DFT results

hybrid DFT (HSE06) predicts that Ru3NiNb8 [C2/m] has a unit cell volume of 389.6 Å³ and a number of atoms in the cell of 24.
MACE-MPA-0 (machine-learned potential) predicts that NbTa2Si6 [C222] has a unit cell volume of 261.4 Å³ and a number of atoms in the cell of 18.
PET-OMat-S (machine-learned potential) gives CoLaSb2 [P4/nmm] a unit cell volume (8 atoms) of 195.8 Å³.
MACE-MPA-0 (machine-learned potential) gives In2AlGaMn2 [P4mm] (remark: not the ground state) a unit cell volume of 108.2 Å³ and a number of formula units Z of 1.